{"compound": "ZrSn3S7Te", "space_group": "R3m", "method": "SevenNet-0 (machine-learned potential)", "volume of the unit cell (hexagonal axes) [Å³]": 907.7, "number of formula units Z": 3}
{"compound": "NbS3 (niobium trisulfide)", "space_group": "Pnma", "method": "r2SCAN+rVV10", "volume of the unit cell (Z = 8) [Å³]": 647.4, "volume per atom [Å³]": 20.23}
{"compound": "lanthanum palladium platinum antimonide La2Pd3PtSb4", "space_group": "P-4m2", "method": "r²SCAN", "cell volume (Z = 1) [Å³]": 229.8}
{"compound": "indium aluminum arsenide In3AlAs4", "space_group": "Pmm2", "method": "PBEsol", "unit cell volume [Å³]": 213.9, "number of formula units Z": 1}
{"compound": "AsSbSeTe2", "space_group": "Imm2", "method": "PET-MAD-S 1.6 (machine-learned potential)", "unit-cell volume (20 atoms) [Å³]": 569.0}
{"compound": "LiTa12O12", "space_group": "Pmm2", "method": "r²SCAN", "cell volume V [Å³]": 301.2, "number of formula units Z": 1}
{"compound": "Zr6IrTeSe", "space_group": "P-62c", "method": "r²SCAN", "volume of the unit cell [Å³]": 377.3, "number of atoms in the cell": 18, "volume per atom [Å³]": 20.96}
{"compound": "hafnium platinum selenide HfPtSe4", "space_group": "P2/m", "method": "PBE+D3(BJ)", "unit cell volume (6 atoms) [Å³]": 134.4}
{"compound": "MgPt5Al2", "space_group": "I4/mmm", "method": "r²SCAN", "volume of the unit cell (16 atoms) [Å³]": 237.1}
{"compound": "intermetallic TiNbRu2", "space_group": "P4/mmm", "method": "PET-OMat-S (machine-learned potential)", "volume of the unit cell [Å³]": 61.26, "number of atoms in the cell": 4}
{"compound": "SrO2 (strontium peroxide)", "space_group": "I4/m", "method": "r²SCAN", "unit cell volume [Å³]": 457.4, "number of formula units Z": 8}
{"compound": "barium yttrium titanium oxide Ba2YTi3O8", "space_group": "P4/mmm", "method": "r²SCAN", "volume of the unit cell [Å³]": 179.3, "number of atoms in the cell": 14}
{"compound": "tantalum tungsten nitride Ta5WN3", "space_group": "Cm", "method": "PET-OMAD-S (machine-learned potential)", "unit cell volume [Å³]": 232.2, "number of atoms in the cell": 18}
{"compound": "tin cadmium selenide SnCdSe2", "space_group": "R-3m", "method": "PET-MAD-S 1.6 (machine-learned potential)", "unit cell volume (hexagonal axes, 12 atoms) [Å³]": 301.2}
{"compound": "manganese niobium nitride Mn4NbN4", "space_group": "P-42m", "method": "r²SCAN", "unit cell volume (Z = 1) [Å³]": 114.5, "volume per atom [Å³]": 12.72}
{"compound": "intermetallic RhPtAl2", "space_group": "P4/mmm", "method": "r²SCAN", "unit-cell volume [Å³]": 55.28, "number of atoms in the cell": 4}